Simulation summary

triclinic BaGa2SiSe6 (space group P1, #1)
functional: derived from AMSET without the carriers' screening of phonons (r2SCAN's bands fitted to HSE06's, with spin-orbit coupling), and from the phonons' Boltzmann equation (r2SCAN+rVV10)
peak figure of merit with electrons at 600 K for the lattice scaled from 300 K: 0.442

tetragonal Ag2MgGeTe4 (space group I-42m, #121), temperature: 300
functional: derived from AMSET without the carriers' screening of phonons (r2SCAN's bands fitted to HSE06's, with spin-orbit coupling), and from the phonons' Boltzmann equation (r2SCAN)
peak figure of merit with electrons at 600 K for the lattice scaled from 300 K: 0.71

NaSb3O4Cl2 (space group Amm2)
functional: derived from AMSET without the carriers' screening of phonons (r2SCAN's bands fitted to HSE06's, with spin-orbit coupling), and from the phonons' Boltzmann equation (r2SCAN+rVV10)
peak figure of merit with electrons at 600 K for the lattice scaled from 300 K: 0.094